Calculated properties

We ran PET-MAD-S 1.6+D3(BJ) (machine-learned potential) on Rb₂Au₂I₃Cl₃ (Fmm2) and found that its unit-cell volume is 1355 Å³, its number of atoms in the cell is 40 and its volume per atom is 33.88 Å³.
When PdNi₂Sn₂ intermetallic (Pmma) is calculated with DFT-PBE, the unit-cell volume (Z = 2) is 163.4 Å³ and the volume per atom is 16.34 Å³.